First-principles data

compound & space group & theory & remark & E_form [eV per atom] \\
\hline
TiTa & Pmmn & HSE06 hybrid DFT & doubtful: it includes the strain energy of another functional's geometry & 0.1 \\
LaTi2O6 & I-42m & r2SCAN meta-GGA & - & -3.2 \\
PbGe3Br8 & R-3m & r2SCAN+rVV10 & - & -0.7 \\
Sc2InN & Cmcm & DFT (PBEsol) & - & -1.3 \\
Ca2MnI6 & R-3 & r2SCAN+U+rVV10 & - & -1.5 \\
La2Zn2BN3 & Immm & r2SCAN meta-GGA & - & -1.1 \\
Ca4Nb2O9 & P-1 & r2SCAN meta-GGA & - & -3.2 \\
trirutile cobalt tantalate & - & revPBE+D3 & D3 may have made this false & -2.3 \\